Computed values

C6H12Li2O12S2 [P-1], p-type carriers
functional: r²SCAN with spin–orbit coupling
remark: The holes are so heavy that they may hop rather than move in bands, which the calculation assumes
Seebeck coefficient at 900 K and a carrier concentration of 1e+18 cm⁻³: 759 uV/K
Seebeck coefficient at 900 K and a carrier concentration of 1e+19 cm⁻³: 561 uV/K
Seebeck coefficient at 900 K and a carrier concentration of 1e+20 cm⁻³: 361 uV/K
Seebeck coefficient at 900 K and a carrier concentration of 1e+21 cm⁻³: 150 uV/K

ordered In0.125Ga0.875As [F-43m], p-type carriers
functional: r²SCAN with spin–orbit coupling
remark: The undoped crystal's own electrons and holes change the coefficient by 10 μV/K or more up to 10¹⁸ per cm³ at 900 K, and the second set's often at heavier doping and lower temperature too. Those values hang on the gap, and on giving electrons and holes the same relaxation time. r2SCAN usually makes a gap too narrow. HSE06 gives these bands a gap of 1.00 eV
Seebeck coefficient at 900 K and a carrier concentration of 1e+18 cm⁻³: 223 uV/K
Seebeck coefficient at 900 K and a carrier concentration of 1e+19 cm⁻³: 423 uV/K
Seebeck coefficient at 900 K and a carrier concentration of 1e+20 cm⁻³: 244 uV/K
Seebeck coefficient at 900 K and a carrier concentration of 1e+21 cm⁻³: 102 uV/K

KH3PO3F [P2_1/c], p-type carriers
functional: HSE06 with spin–orbit coupling
remark: The holes are so heavy that they may hop rather than move in bands, which the calculation assumes
Seebeck coefficient at 900 K and a carrier concentration of 1e+18 cm⁻³: 794 uV/K
Seebeck coefficient at 900 K and a carrier concentration of 1e+19 cm⁻³: 596 uV/K
Seebeck coefficient at 900 K and a carrier concentration of 1e+20 cm⁻³: 397 uV/K
Seebeck coefficient at 900 K and a carrier concentration of 1e+21 cm⁻³: 194 uV/K

LaSe2 [P4/nmm], electron carriers
functional: r²SCAN with spin–orbit coupling
remark: The undoped crystal's own electrons and holes change the coefficient by 10 μV/K or more up to 10²¹ per cm³ at 300 K, up to 10²¹ at 600 K and up to 10²¹ at 900 K, and the second set's often at heavier doping and lower temperature too. Those values, of which some even have their sign reversed, hang on the overlap, and on giving electrons and holes the same relaxation time. r2SCAN can close a real gap
Seebeck coefficient at 900 K and a carrier concentration of 1e+20 cm⁻³: 3 uV/K
Seebeck coefficient at 900 K and a carrier concentration of 1e+21 cm⁻³: 5 uV/K